Calculated properties

Pt₂Ni [P-3m1] by PBEsol -> unit cell volume 41.08 Å³, number of formula units Z 1, volume per atom 13.69 Å³
Zr₃IrCuNiAl₃ [P-6] by PET-OMat-S (machine-learned potential) -> unit cell volume 151.3 Å³, number of atoms in the cell 9
chalcopyrite BeSnAs₂ by PET-MAD-S 1.6 (machine-learned potential) -> unit-cell volume 356.1 Å³, number of formula units Z 4
TaWN₂ [Cm] by MACE-MPA-0 (machine-learned potential) -> cell volume V (Z = 6) 287.3 Å³, volume per atom 11.97 Å³
Pb₅Si₃Ge₂ [Cm] by HSE03 -> unit cell volume 607.7 Å³, number of formula units Z 2
Al5Ni [P4/mmm] by r2SCAN -> unit cell volume 86.95 Å³, number of atoms in the cell 6
β-Ga2Se3 [Cc] by PBE -> conventional cell volume (Z = 4) 525.0 Å³, volume per atom 26.25 Å³
monoclinic ZnWO₄ by optB88-vdW -> conventional cell volume (12 atoms) 134.8 Å³
AlBN₂ [P-4m2] by PET-OMat-S (machine-learned potential) -> cell volume (8 atoms) 65.09 Å³, volume per atom 8.136 Å³
SnSi₅ [I-4m2] by PET-MAD-S 1.6 (machine-learned potential) -> conventional cell volume (Z = 2) 267.9 Å³
NbPF [P-6m2] by PBE+D3(BJ) -> unit-cell volume 92.36 Å³, number of formula units Z 2
Hg₂SbPO₄I₂ [Pm] by HSE06+D3 -> conventional cell volume (10 atoms) 223.7 Å³, volume per atom 22.37 Å³
MgIn₂SnAs₄ [I-42m] by r²SCAN+rVV10 -> volume of the conventional unit cell 443.5 Å³, number of atoms in the cell 16
Ca₃WO₆ [C2/m] by OFR2 -> cell volume V (20 atoms) 259.8 Å³
SOD-MgO by PBEsol -> conventional cell volume 174.4 Å³, number of formula units Z 6
HfZr2GeO8 [P-4m2] by SevenNet-l3i5 (machine-learned potential) -> unit cell volume 136.3 Å³, number of atoms in the cell 12, volume per atom 11.36 Å³
C15 ZrCr₂ [Fd-3m] by LDA -> cell volume 340.3 Å³, number of atoms in the cell 24
sulphotsumoite (Bi₃Te₂S) by vdW-DF-cx -> unit cell volume (Z = 2) 376.9 Å³
ordered In₀.₅Al₀.₅As₀.₂₅Sb₀.₇₅ [P3m1] by PET-MAD-S 1.6+D3(BJ) (machine-learned potential) -> cell volume (8 atoms) 240.1 Å³
Ag₂CdGeSe₃Te [Cm] by r2SCAN -> volume of the conventional unit cell 444.3 Å³, number of atoms in the cell 16
ordered ZrGe₀.₅Si₀.₅O₄ [I-4] by PBE -> unit-cell volume (24 atoms) 250.1 Å³, volume per atom 10.42 Å³
HgTlSi₅As₃ [P3m1] by r²SCAN+rVV10 -> volume of the conventional unit cell (Z = 4) 1005 Å³, volume per atom 25.13 Å³
Ca₂Cu₂PAs [P-6m2] by r2SCAN -> unit cell volume 114.5 Å³, number of formula units Z 1
ordered AlP₀.₆As₀.₄ [R3m] by PBE -> volume of the conventional unit cell (hexagonal axes, 30 atoms) 656.7 Å³, volume per atom 21.89 Å³